DFT results

[r2SCAN meta-GGA] monoclinic Mg₄O(AsO₄)₂ (space group P2₁/c): net magnetic moment per formula unit = 0.00 μB
[r2SCAN meta-GGA] TiMn2B4 (space group Immm): net magnetic moment per formula unit = 4.6 μB
[DFT (PBEsol)] cubic ScTi₃Co₁₆Au₄ (space group P-43m) (remark: another spin order may be lower): net magnetic moment per formula unit = 19.29 μB
[r2SCAN meta-GGA] rhombohedral K₂Th₂P₃F (space group R3m): net magnetic moment per formula unit = 0.00 μB
[r2SCAN+U] orthorhombic Ba₂NiO₃ (space group Immm): net magnetic moment per formula unit = 0.00 μB
[r2SCAN+rVV10] trigonal K₂ZnCoH₆ (space group P-3m1) (remark: another spin order may be lower): net magnetic moment per formula unit = 1.00 μB
[rev-vdW-DF2] CsKO (space group R-3m): net magnetic moment per formula unit = 0.00 μB
[r2SCAN meta-GGA] tetragonal BaMn₂AsP (space group I4mm): net magnetic moment per formula unit = 0.00 μB
[r2SCAN meta-GGA] cubic RbCrF₃ (space group Pm-3m): net magnetic moment per formula unit = 4.0 μB
[r2SCAN meta-GGA] Ca4Au5Ge3 (space group Cm): net magnetic moment per formula unit = 0.00 μB
[r2SCAN meta-GGA] RbMnZrF7 (space group Cmcm) (remark: the magnetic order is undecided): net magnetic moment per formula unit = 0.00 μB
[r2SCAN meta-GGA] hexagonal Sr₂Th₃CSb₃ (space group P6₃/mcm): net magnetic moment per formula unit = 0.00 μB
[r2SCAN+U] Rb2Ce3O6 (space group C2/m): net magnetic moment per formula unit = 2.00 μB
[TASK] tetragonal Fe₇Ga (space group I4/mmm): net magnetic moment per formula unit = 18.84 μB
[r2SCAN meta-GGA] orthorhombic Ru₂O₅ (space group Pbcm): net magnetic moment per formula unit = 0.00 μB
[r2SCAN meta-GGA] orthorhombic LaCo₄Ga (space group Cmmm) (remark: other calculations of this phase find no net moment): net magnetic moment per formula unit = 6.29 μB
[r2SCAN meta-GGA] monoclinic LiZnFeO₃ (space group C2): net magnetic moment per formula unit = 0.00 μB
[DFT (PBEsol)] tetragonal Fe₆SbSi (space group P4/mmm) (remark: another spin order may be lower): net magnetic moment per formula unit = 10.28 μB
[r2SCAN meta-GGA] Mn2Rh2Sb (space group P-3m1): net magnetic moment per formula unit = 0.00 μB
[r2SCAN meta-GGA] rhombohedral KNiCu₅AlAs₂ (space group R3m): net magnetic moment per formula unit = 0.00 μB
[DFT (PBEsol)] cubic ErOs₂ (space group Fd-3m) (remark: other calculations of this phase find no net moment): net magnetic moment per formula unit = 2.84 μB
[DFT (PBEsol)] hexagonal KPuCO₅ (space group P6₃/mmc) (remark: other calculations of this phase find no net moment): net magnetic moment per formula unit = 3.00 μB
[r2SCAN+rVV10] monoclinic Tl₂U₂HfSe₆ (space group C2/m): net magnetic moment per formula unit = 6.00 μB
[r2SCAN meta-GGA] MnIr7 (space group Fm-3m): net magnetic moment per formula unit = 0.00 μB